First-principles data

Crystal, Space group, Theory, Result
monoclinic C6H4Br2O2Se, Pc, HSE06+D3(BJ), unit-cell volume (30 atoms) 415.3 Å³
cubic Ca2PtAu, Fm-3m, PET-OMAD-S (machine-learned potential), unit-cell volume (16 atoms) 342.5 Å³
tetragonal Ba2LuO3Cl, P4/nmm, MACE-MPA-0 (machine-learned potential), unit-cell volume 288.0 Å³; number of formula units Z 2
tetragonal Ba3STe2, I4/mmm, PET-OMat-S (machine-learned potential), unit-cell volume (Z = 2) 492.3 Å³
monoclinic InGa2NSb2, Cm, r2SCAN, unit-cell volume 280.6 Å³; number of formula units Z 2
tetragonal TiRuPtAl, I-4m2, r2SCAN, unit-cell volume (8 atoms) 114.8 Å³
tetragonal SnTiO3, -, PBEsol, unit-cell volume 64.62 Å³; number of formula units Z 1; volume per atom 12.93 Å³
cubic SiI4, Pa-3, r²SCAN+D3, unit-cell volume 1707 Å³; number of atoms in the cell 40
tetragonal NaYTe4O10, P42/nbc, revPBE+D3, unit-cell volume 1083 Å³; number of formula units Z 4
TiNbSiGe, Pmm2, PBE, unit-cell volume 129.0 Å³; number of formula units Z 2; volume per atom 16.12 Å³
orthorhombic AlZr12Sn2RuO32, Fmm2, r2SCAN, unit-cell volume (Z = 4) 2147 Å³
CuNiRh4S8, F-43m, PBE, unit-cell volume (56 atoms) 940.4 Å³
tetragonal Mg3Pd12Pt, P4/mmm, r2SCAN, unit-cell volume 241.8 Å³; number of atoms in the cell 16
tetragonal Cu9Au2Ge, P4/mmm, r2SCAN, unit-cell volume (Z = 1) 153.8 Å³
rhombohedral Lu2OSeF2, R-3m, SevenNet-l3i5 (machine-learned potential), "unit-cell volume (hexagonal axes, Z = 6) 534.2 Å³"
Cs2BeO2, I4/mmm, r2SCAN, unit-cell volume (Z = 2) 244.4 Å³
tetragonal LiAgSO4, I-4, PBEsol, unit-cell volume 192.7 Å³; number of atoms in the cell 14; volume per atom 13.76 Å³
orthorhombic TaCuAl, Imma, r²SCAN+rVV10, unit-cell volume 170.5 Å³; number of atoms in the cell 12
orthorhombic NaCuO2, Cmcm, r²SCAN+U, unit-cell volume 206.1 Å³; number of formula units Z 4
L12 ScAl3, -, PET-MAD-S 1.6 (machine-learned potential), unit-cell volume 68.82 Å³; number of atoms in the cell 4
hexagonal Ni2GaZn, P63/mmc, PBEsol, unit-cell volume (8 atoms) 100.7 Å³
Sc2AlN3, Immm, PET-OMAD-S+D3(BJ) (machine-learned potential), unit-cell volume 120.3 Å³; number of formula units Z 2
hexagonal WVC2, P-6, r2SCAN, unit-cell volume (12 atoms) 127.0 Å³
monoclinic AlB3N4, Cm, rev-vdW-DF2, unit-cell volume 136.8 Å³; number of formula units Z 2
cubic LiNiZnSb, F-43m, r2SCAN, unit-cell volume (16 atoms) 233.1 Å³
Ge3Si2C7, Cm, PET-MAD-S 1.6 (machine-learned potential), unit-cell volume 261.9 Å³; number of atoms in the cell 24
Ir5Al8, Pm-3m, r2SCAN, unit-cell volume (13 atoms) 203.7 Å³
tetragonal Li2TaSe2, P-4m2, SevenNet-0 (machine-learned potential), unit-cell volume 103.0 Å³; number of atoms in the cell 5
cubic TlMnF3, Pm-3m, PBE, unit-cell volume (5 atoms) 79.60 Å³; volume per atom 15.92 Å³
monoclinic NbNi2B2, C2/m, r2SCAN, unit-cell volume (10 atoms) 99.20 Å³
hexagonal Ti5Si3C, P63/mcm, PBEsol, unit-cell volume (Z = 2) 242.6 Å³
monoclinic CsLiPtSe3, C2/m, vdW-DF-cx, unit-cell volume 637.9 Å³; number of formula units Z 4